Simulation summary

## tetragonal Y₂PoO₂ [#139]
r²SCAN results
r2SCAN high-frequency relative permittivity: 7.27